Calculated properties

Rb2ZnF6 (rubidium zinc fluoride) (space group Fm-3m) / vdW-DF-cx / unit cell volume (Z = 4) 610.8 Å³
Ti2MoPd intermetallic (space group Fm-3m) / GGA-PBEsol / unit cell volume 240.4 Å³ / number of atoms in the cell 16
Ti3AlC (space group Pm-3m) / GGA-PBEsol / volume of the unit cell (5 atoms) 71.10 Å³
AgSn2As2 (silver tin arsenide) (space group R-3m) / r²SCAN / volume of the unit cell (hexagonal axes) 356.0 Å³ / number of formula units Z 3
Sr3ZrHfTiO9 (space group Amm2) / PET-OMAD-S (machine-learned potential) / volume of the conventional unit cell 396.7 Å³ / number of formula units Z 2
Lu2ZrN2 (space group Immm) / r²SCAN / unit-cell volume (10 atoms) 155.8 Å³ / volume per atom 15.58 Å³
EuNb2V2O11 (space group R-3m) / r²SCAN / unit cell volume (hexagonal axes, 48 atoms) 708.0 Å³
Co4FeNi3 intermetallic (space group Im-3m) / MEAM (force field) / conventional cell volume 180.0 Å³ / number of formula units Z 2 / volume per atom 11.25 Å³
BaMg2Bi2 intermetallic (space group P-3m1) / r²SCAN+rVV10 / cell volume (5 atoms) 169.0 Å³
MgCuN (space group F-43m) / LAK / cell volume V (12 atoms) 135.7 Å³ / volume per atom 11.31 Å³
Co2Pd2Cu intermetallic (space group I4mm) / r²SCAN / cell volume V (Z = 2) 127.3 Å³ / volume per atom 12.73 Å³
TiAu2Zn intermetallic (space group Fm-3m) / r²SCAN / cell volume V 259.3 Å³ / number of atoms in the cell 16 / volume per atom 16.20 Å³
NiSi2 (nickel silicide) (space group I4/mcm) / HSE / unit-cell volume 145.6 Å³ / number of formula units Z 4
Cu2ScGaO4 (copper scandium gallium oxide) (space group P-3m1) / SevenNet-0 (machine-learned potential) / unit-cell volume 97.94 Å³ / number of formula units Z 1
RbHgMnCl5 (space group C2/c) / r²SCAN+U+rVV10 / cell volume 914.9 Å³ / number of atoms in the cell 32
MnMoN2 (manganese molybdenum nitride) (space group Pbcm) / r²SCAN / unit-cell volume 160.6 Å³ / number of formula units Z 4